Computed values

r2SCAN predicts that tetragonal GaPt2Hf2Sb (space group I-42d) has a cell volume V (24 atoms) of 489.6 Å³ and a volume per atom of 20.40 Å³.

r2SCAN predicts that rhombohedral WAs6O12 (space group R-3) has a cell volume V (hexagonal axes, 57 atoms) of 1029 Å³.